Calculated properties

Y5CS4 (space group I4/mmm) by DFT-r2SCAN → energy above the convex hull 72 meV per atom, atomisation energy per atom 5.95 eV/atom, DOS at the Fermi level 0.32 per eV per atom, Sommerfeld constant without mass enhancement 7.6 mJ/(mol K²), crystal density 4.76 g/cc
Fe3Zr2Si4 (space group Cmce, #64) by DFT-r2SCAN → energy above the convex hull 45 meV per atom, atomisation energy per atom 5.45 eV/atom, DOS at the Fermi level 0.42 per eV per atom, Sommerfeld constant without mass enhancement 8.82 mJ/(mol K²), crystal density 6.17 g/cc
La3CSb (space group Pm-3m, #221) by r2SCAN+rVV10 → energy above the convex hull 58 meV per atom, atomisation energy per atom 5.36 eV/atom, DOS at the Fermi level 0.71 per eV per atom, Sommerfeld constant without mass enhancement 8.35 mJ/(mol K²), crystal density 6.63 g/cc, E_form (SOC) -0.723 eV/atom
SnIn2La (space group P4/mmm, #123) by DFT-r2SCAN → energy above the convex hull 0.0 meV per atom, atomisation energy per atom 3.60 eV/atom, DOS at the Fermi level 0.49 per eV per atom, Sommerfeld constant without mass enhancement 4.64 mJ/(mol K²), crystal density 7.41 g/cc, E_form (SOC) -0.605 eV/atom
IrV12Ge3 (space group Pmmm, #47) by DFT-r2SCAN → energy above the convex hull 4 meV per atom, atomisation energy per atom 5.10 eV/atom, DOS at the Fermi level 1.06 per eV per atom, Sommerfeld constant without mass enhancement 40.0 mJ/(mol K²), crystal density 7.97 g/cc, E_form (SOC) -0.428 eV/atom
simple cubic Po by r2SCAN+rVV10 → energy above the convex hull 24 meV per atom, atomisation energy per atom 2.44 eV/atom, DOS at the Fermi level 0.56 per eV per atom, Sommerfeld constant without mass enhancement 1.31 mJ/(mol K²), crystal density 9.51 g/cc, E_form (SOC) -0.003 eV/atom [lab value: cohesive energy = 142 kJ/mol (enthalpy of atomization), density = 9320 kg/m³ (α-Po, 298 K)]
Pd12Mn3Mo (space group P4/mmm, #123) by DFT-r2SCAN → energy above the convex hull 8 meV per atom, atomisation energy per atom 4.32 eV/atom, DOS at the Fermi level 0.62 per eV per atom, Sommerfeld constant without mass enhancement 23.2 mJ/(mol K²), crystal density 10.74 g/cc
Bi4Ti3Ba (space group Fmmm, #69) by r2SCAN+rVV10 → energy above the convex hull 0.0 meV per atom, atomisation energy per atom 3.94 eV/atom, DOS at the Fermi level 0.34 per eV per atom, Sommerfeld constant without mass enhancement 6.32 mJ/(mol K²), crystal density 8.89 g/cc, E_form (SOC) -0.516 eV/atom